| compound | symmetry | case | method | result |
|---|---|---|---|---|
| orthorhombic Al2CS | Pna21 | - | DFT-r2SCAN | density 2.68 g/cm³; energy above competing phases -32 meV/atom; cohesive energy 5.17 eV/atom |
| SrCaMgSbAs | Cmc21 | Li on Mg's site | r2SCAN+rVV10 with HSE06 band edges | transition level above valence band (0/-1) 0.05 eV; transition level below conduction band (0/-1) 1.51 eV |
| orthorhombic Y2GaP3 | Pnma | - | the learned potential PET-MAD, at its own relaxed structure and not DFT's | volume in a learned potential, at its own relaxed structure 21.98 Å³ per atom; formation energy in a learned potential, at its own relaxed structures -1.221 eV per atom; energy above rivals in a learned potential, at its own relaxed structures 214 meV per atom |
| GeBi2Te4 on WSi2N4 | - | - | r2SCAN+rVV10 | binding energy 16.45 meV/Å²; spacing 3.569 Å; interface dipole 0.128 eV |